ScAlIn2 intermetallic in P4/mmm, tetragonal was studied in PET-OMAD-S (machine-learned potential), where its volume per atom equals 20.3 Å³ per atom.
the aluminum protactinium oxide AlPaO4 in I4_1/amd, tetragonal was studied in r2SCAN, where its volume per atom equals 12.8 Å³ per atom.
Within r2SCAN+rVV10, BSeCl in Pnma is found to have a volume per atom of 23.0 Å³ per atom.
Within r2SCAN, the thallium silver oxide TlAg3O3 in R-3c, rhombohedral is found to have a volume per atom of 16.6 Å³ per atom.